Simulation summary

Pd3Au2Ga8 (space group Cmmm)
functional: r²SCAN
4p orbital population per Ga atom (occupied states): 2.0
occupied Ga 4p band center relative to the Fermi level: -4.03 eV

TaFeB4 (space group P6/mmm)
functional: r²SCAN
absorption cross section per particle volume (C_abs/V) for a small sphere immersed in water, 400 to 700 nm: 11 μm²/μm³
absorption cross section per particle volume (C_abs/V) for a small sphere immersed in water, 700 to 1350 nm: 4.4 μm²/μm³

cubic KCs3Ge (space group I-43m)
functional: r²SCAN
cell volume per atom: 78 Å^3/atom

cubic Cd7MgTe8 (space group F-43m), inner-shell 3d5/2 electrons of Te atoms
functional: HSE
binding energy relative to the valence band maximum: 568.77 eV

tetragonal Y2CaF8 (space group P4/mmm)
functional: HSE
theoretical VBM–CBM gap: 9.2 eV

monoclinic CsNaC8Bi4Se2 (space group C2/m)
functional: r2SCAN+rVV10
weighted surface energy γ̄ (Wulff shape): 0.32 J m-2
dominant facet family's share of the equilibrium crystal shape (ECS) area: 82 %
Wulff shape flatness: 8.1
Wulff shape elongation: 1.06

Ca2MgZn2 (space group C2/c)
functional: r²SCAN
Re εr at 633 nm wavelength: -15
imaginary permittivity ε″ at 633 nm: 7.5

4H-SiC (space group P63mc), B-P pair (B_C–P_Si)
functional: r²SCAN
energy of the lowest-lying structure found with net charge 0 and pair distance 3.15 Å, referenced to the closest pair: 0.83 eV
energy of the lowest-lying structure found with net charge 0 and pair distance 3.61 Å, referenced to the closest pair: 0.84 eV
energy of the lowest-lying structure found with net charge 0 and pair distance 4.4 Å, referenced to the closest pair: 0.84 eV

hexagonal SnMn3 (space group P63/mmc), tantalum dissolved at low concentration
functional: r²SCAN
remark: it replaces Mn; with a chemical potential of 0.0 eV for the replaced atom
E_sol relative to the pure solute element: 0.17 eV

orthorhombic Ga2BaSe4 (space group Cccm), N dopant on a Se site (N_Se), Wyckoff 8l, (x, y, z) = (0.24, 0.91, 0), allowed chemical potentials minimizing the defect's ΔHf
functional: r2SCAN+rVV10 with HSE06 band edges
defect formation energy at the valence band maximum (q = +1): 3.00 eV
defect formation energy at the valence band maximum (q = 0): 3.10 eV
defect formation energy at the valence band maximum (q = -1): 3.99 eV

rhombohedral V2EuCa2O8 (space group R-3m)
functional: r²SCAN
main component Vzz of the EFG tensor at Ca: -5.77 ×10²¹ V/m²
electric field gradient asymmetry η at the calcium nucleus: 0.00
abs(CQ) for Ca: 5.70 MHz
highest NQR transition frequency for Ca: 1.22 MHz
main component Vzz of the EFG tensor at Eu: -27.6 ×10²¹ V/m²
electric field gradient asymmetry η at the europium nucleus: 0.00

SrAg2SnSeS3 (space group P1)
functional: r2SCAN and r2SCAN+rVV10
largest linear electro-optic coefficient: 4.03 pm/V
maximum electro-optic figure of merit n³r: 68.9 pm/V
largest electro-optic n³r normalised to the permittivity along the field: 5.07 pm/V

Ni5PtRh2 (space group I4/mmm)
functional: MACE-MPA-0 (machine-learned potential)
remark: doubtful: the cell and its end members may not have kept one structure
ΔE_mix vs. Pm-3m Ni3Rh and Pm-3m Pt3Rh: -14.80 meV per atom

tetragonal MoHf2 (space group I4/mmm)
functional: HSE
theoretical VBM–CBM gap: 0.0 eV

Sc2RhAg (space group P4/mmm)
functional: r²SCAN
L* (CIELAB colour): 67
CIELAB a*: 10
CIE b*: 1
C*ab: 10

rhombohedral BiAgSr3O6 (space group R-3c)
functional: r²SCAN
main component Vzz of the EFG tensor at Bi: 4.45 ×10²¹ V/m²
electric field gradient asymmetry η at the bismuth nucleus: 0.00
abs(CQ) for Bi: 45.4 MHz
highest NQR transition frequency for Bi: 7.57 MHz
main component Vzz of the EFG tensor at O: 7.67 ×10²¹ V/m²
electric field gradient asymmetry η at the oxygen nucleus: 0.44

SnZnSi2O6 (space group R3), on the lattice of SnZnGe2O6
functional: HSE06+BSE
reflectivity R(λ = 589 nm): 11.86 %
refractive index at a wavelength of 589 nm: 2.050

Cu2GeTe3 (space group Cc)
functional: r2SCAN+rVV10
C11: 102 GPa
C12: 39.1 GPa
C13: 34.5 GPa
C22: 102 GPa
C23: 34.5 GPa
C33: 103 GPa

Ca2Hf7O16 (space group R-3), Li on Ca's site, in the growth that favours it most
functional: r2SCAN with HSE06 band edges
remark: further charges may be stable
defect formation energy at the valence band maximum (q = +2): 0.25 eV
defect formation energy at the valence band maximum (q = +1): 1.09 eV
defect formation energy at the valence band maximum (q = -1): 3.24 eV

tetragonal Ni3MnLa2Sb4 (space group P-4m2)
functional: r²SCAN
La 5d PDOS at EF (states/eV/La atom): 0.28
La 4f PDOS at EF (states/eV/La atom): 0.077
Mn 3d PDOS at EF (states/eV/Mn atom): 0.42
Ni 3d PDOS at EF (states/eV/Ni atom): 0.41
Sb 5s PDOS at EF (states/eV/Sb atom): 0.035
Sb 5p PDOS at EF (states/eV/Sb atom): 0.19

tetragonal In3Au4La (space group P4/mmm)
functional: r²SCAN
density of states N(E) averaged over approximately EF ± 0.2 eV: 0.465 states/eV per atom

Li2MgBr4 (space group Cmmm), interstitial Mg
functional: r2SCAN with HSE06 band edges
remark: further charges may be stable
number of unpaired electrons per defect of charge +2: 0.00
number of unpaired electrons per defect of charge +1: 1
number of unpaired electrons per defect of charge 0: 0.00

SrPt4Bi12 (space group Im-3)
functional: r2SCAN+rVV10
density of states at the Fermi level: 0.51 per eV per atom

orthorhombic AcAsO (space group Cmcm)
functional: r²SCAN
main component Vzz of the EFG tensor at Ac: 18.9 ×10²¹ V/m²
electric field gradient asymmetry η at the actinium nucleus: 0.26
main component Vzz of the EFG tensor at As: 23.2 ×10²¹ V/m²
electric field gradient asymmetry η at the arsenic nucleus: 0.03
abs(CQ) for As: 174 MHz
highest NQR transition frequency for As: 87.2 MHz

Pb0.933Ru0.067Te (space group Fm-3m), random alloy
functional: r2SCAN+rVV10
enthalpy of mixing: 23.9 meV per atom
interaction parameter Ω: 0.769 eV per shared site
net spin magnetization: 0.00 μB per atom
D_calc: 8.22 g/cm3
excess volume over the linear Vegard interpolation between end members: 0.2 %

tetragonal AlPdTi4 (space group P4/mmm)
functional: r²SCAN
average Bader volume of Pd: 21.9 Å^3
average Bader volume of Al: 20.4 Å^3

orthorhombic ZnPdSr (space group Pnma)
functional: DFT-LDA
remark: doubtful: it includes the strain energy of another functional's geometry
heat of formation: -0.5 eV atom⁻¹

LaYO3(001) (Pnma) deposited on ZnTe(110) (F-43m)
functional: r2SCAN+rVV10
interface separation energy: 1.22 J m-2
closest atomic contact across the interface: 1.94 Å
interface dipole potential step ΔV: -1.61 eV

Pnma CaTiO3(010) on Pnma CaSnO3(010)
functional: r2SCAN+rVV10
interface separation energy: 3.02 J m-2
closest atomic contact across the interface: 2.05 Å
interface dipole potential step ΔV: -1.81 eV

Pt3Rh (space group Pm-3m), at 2 GPa
functional: HSE
density of states N(E) averaged over approximately EF ± 0.2 eV: 1.296 states/eV per atom

Ra2CmSbO6 (space group Fm-3m)
functional: HSE
theoretical direct gap Eg^dir: 4.50 eV
bandgap calculated with spin–orbit coupling (SOC): 3.69 eV

LaPt3AuB (space group P6/mmm)
functional: r²SCAN
density of states at the Fermi level: 0.37 per eV per atom